Ru3W4Ta (#123) | DFT (PBEsol) | unit-cell volume (8 atoms): 120.7 Å³
TaCsCl6 (#15) | DFT (r2SCAN) | unit cell volume (Z = 4): 964.5 Å³ | volume per atom: 30.14 Å³
Mn2Co4AlSi (C2/m) | DFT (PBEsol) | unit cell volume: 174.8 Å³ | number of formula units Z: 2
Al4AsN3 (Cm) | optB88-vdW | volume of the conventional unit cell (Z = 2): 216.2 Å³
Ni2Co4Fe6Mn3 (#2) | DFT (PBEsol) (remark: doubtful) | unit cell volume: 154.5 Å³ | number of atoms in the cell: 15
SrAuP (I41md) | r²SCAN+D3(BJ) | conventional cell volume: 272.9 Å³ | number of atoms in the cell: 12
GaAu5Ca (#119) | DFT (r2SCAN) | unit-cell volume (14 atoms): 268.3 Å³
W3Ta2 (#69) | DFT (PBEsol) | cell volume: 326.6 Å³ | number of atoms in the cell: 20 | volume per atom: 16.33 Å³